{"formula": "Mn2As", "sg": "P-62m", "xc": "SevenNet-0 (machine-learned potential)", "volume of the unit cell [Å³]": 121.8, "number of formula units Z": 3}
{"formula": "In₂Al₂NAs₃", "sg": "R3m", "xc": "GFN1-xTB (tight binding)", "volume of the conventional unit cell (hexagonal axes) [Å³]": 522.4, "number of formula units Z": 3}
{"formula": "GaAl₃PSb₃", "sg": "R3m", "xc": "DFT-r2SCAN", "unit-cell volume (hexagonal axes, 24 atoms) [Å³]": 651.3}
{"formula": "SrPdAgSi₂", "sg": "I4̄m2", "xc": "DFT-r2SCAN", "unit cell volume (Z = 2) [Å³]": 192.0, "volume per atom [Å³]": 19.20}